Computed values

Calculations on C3H6NO5PZn (P21/c) with r²SCAN+rVV10 yield an energy above hull of 133 meV/atom, a cohesive energy of 4.61 eV/atom and a density of 2.35 g/cm³.
With r²SCAN+rVV10, we obtain for C20H24Cl4N2O4Pd (P-1) an energy above hull of 141 meV/atom, a cohesive energy of 4.72 eV/atom and a density of 1.83 g/cm³.
With DFT (r2SCAN), we obtain for Ag2SiS3 (Cc) an energy above hull of 14 meV/atom, a cohesive energy of 3.67 eV/atom and a density of 4.44 g/cm³. In the lab, Ag2SiS3 (monoclinic, P21/c) shows a density of 4.3988 g/cm³ (calculated from X-ray cell).
Calculations on C9H16O5Si2 (C2/c) with r²SCAN+rVV10 yield an energy above hull of 229 meV/atom, a cohesive energy of 4.67 eV/atom and a density of 1.58 g/cm³.
With DFT (r2SCAN), we obtain for Ag6LaF12 (R-3) an energy above hull of 79 meV/atom, a cohesive energy of 3.54 eV/atom and a density of 5.59 g/cm³.
Calculations on SrNaPO4 (Pnma) with DFT (r2SCAN) yield an energy above hull of 6 meV/atom, a cohesive energy of 5.38 eV/atom and a density of 3.68 g/cm³.
With r²SCAN+U, we obtain for TlMnIn2O6 (P1) an energy above hull of 69 meV/atom, a density of 7.73 g/cm³ and a formation energy with spin-orbit coupling of -1.625 eV/atom.
Calculations on AgY2NaS4 (Imma) with DFT (r2SCAN) yield an energy above hull of 22 meV/atom, a cohesive energy of 4.83 eV/atom and a density of 4.11 g/cm³.
Calculations on Sr3SbN (P63/mmc) with r²SCAN+rVV10 yield an energy above hull of 28 meV/atom, a cohesive energy of 3.83 eV/atom, a density of 4.70 g/cm³ and a formation energy with spin-orbit coupling of -1.141 eV/atom.
With DFT (r2SCAN), we obtain for AgYSeS (P21) an energy above hull of 20 meV/atom, a cohesive energy of 4.61 eV/atom and a density of 5.50 g/cm³.
Calculations on CrAlGa2S6 (C2/c) with DFT (r2SCAN) yield an energy above hull of 40 meV/atom, a cohesive energy of 4.00 eV/atom and a density of 3.61 g/cm³.
With r²SCAN+U+rVV10, we obtain for VRbCl3 (P63/mmc) an energy above hull of 0.0 meV/atom and a density of 3.20 g/cm³.
Calculations on RbLiSeO3·2H2O (P1) with DFT (r2SCAN) yield an energy above hull of 0.0 meV/atom, a cohesive energy of 3.71 eV/atom and a density of 2.82 g/cm³.
With r²SCAN+rVV10, we obtain for SmNd2Cs3S6 (C2/m) (remark: 4f levels left out) an energy above hull of 2 meV/atom and a density of 4.66 g/cm³.
With r²SCAN+rVV10, we obtain for SrGa2I6 (R3) an energy above hull of 0.0 meV/atom, a cohesive energy of 2.86 eV/atom, a density of 4.40 g/cm³ and a formation energy with spin-orbit coupling of -0.987 eV/atom.
Calculations on Al2SrAs2 (P63/mmc) with DFT (r2SCAN) yield an energy above hull of 48 meV/atom, a cohesive energy of 3.76 eV/atom and a density of 3.91 g/cm³.